DFT results

Ag2 Ge1 Hg1 S3 Se1 (No. 8) was studied in r2SCAN+rVV10, where its shear modulus of elasticity equals 14 GPa and its Young's modulus equals 39 GPa.

Au2 Ba1 S1 Se3 Sn1 (No. 1) (evaluated at temperature T = 300 K) was studied in r2SCAN+rVV10, where its median vg of heat-carrying phonons along the direction of lowest κ equals 0.80 km/s and its median relaxation time of heat-carrying phonons along the lowest-κ direction equals 11 ps.

Cu1 Fe1 Ti2 (No. 225) was studied in DFT-r2SCAN, where its Re εr at 633 nm wavelength equals 5.4 and its imaginary part of the dielectric function at 633 nm equals 14.

Au4 Pd3 Y1 (No. 71) was studied in DFT-r2SCAN, where its per-atom electron population of the occupied Y(4d) states equals 2.0, its Y 4d-band center vs. EF (occupied states) equals -3.23 eV, its per-atom electron population of the occupied Pd(4d) states equals 9.4, its Pd 4d-band center vs. EF (occupied states) equals -2.61 eV, its per-atom electron population of the occupied Au(5d) states equals 9.7 and its Au 5d-band center vs. EF (occupied states) equals -4.29 eV.

Within DFT-r2SCAN, In1 Pd5 Sn1 (No. 123) is found to have a maximum ρλ over the transport axes of 16.8 ×10⁻¹⁶ Ω m².

Al1 C1 Zr3 (No. 221) was studied in DFT-HSE06, where its density of states within about 0.2 eV of the Fermi energy equals 0.329 states/eV per atom.

Al on Si's site in Ho2Si4CN6 (P21/c) (site 4e at 0.18 0.23 0.66, in the growth that favours it most) was studied in r2SCAN with HSE06 band edges (remark: further charges may be stable), where its formation energy with the Fermi level at midgap equals 1.04 eV.

Ga2 Ge5 La5 (No. 12) was studied in DFT-r2SCAN, where its 5d-projected local density of states at the Fermi level per eV per lanthanum atom equals 0.61, its 4f-projected local density of states at the Fermi level per eV per lanthanum atom equals 0.075, its 4s-projected local density of states at the Fermi level per eV per gallium atom equals 0.044, its 4p-projected local density of states at the Fermi level per eV per gallium atom equals 0.23, its 4s-projected local density of states at the Fermi level per eV per germanium atom equals 0.034 and its 4p-projected local density of states at the Fermi level per eV per germanium atom equals 0.23.